DFT results

Li6FeO4 (space group P1) / DFT-r2SCAN / net spin moment 0.36 μB per atom
triclinic SrAgF6 (space group P-1, triclinic) / DFT-r2SCAN / net spin moment 0.00 μB per atom
Ac2CuUS6 (space group C2/m) / DFT-r2SCAN / net spin moment 0.00 μB per atom
hexagonal BaLaMg4Cu18 (space group P-6m2, hexagonal) / DFT-r2SCAN / net spin moment 0.00 μB per atom
ScOs2 (space group P63/mmc) / DFT (LDA) / net spin moment 0.00 μB per atom
tetragonal CsTi2OTe2 (space group P4/mmm, tetragonal) / r²SCAN+rVV10 / net spin moment 0.00 μB per atom
monoclinic Tl3Cu3Ta2S8 (space group C2, monoclinic) / HSEsol / net spin moment 0.00 μB per atom
VCo3Al2 (space group P4/mmm), on the lattice of ZrCo3Al2 / mBEEF / net spin moment 0.44 μB per atom